## Sr0.095Ba0.905TiO3 (Pm-3m), random alloy
DFT-r2SCAN results
remark: The cell didn't keep the structure that is given, since the atoms of one kind of site moved 0.14 Å together, so its values are those of a distorted form
mean lengths of the given structures bonds (Sr–O): 2.81 Å
mean lengths of the given structures bonds (Ba–O): 2.84 Å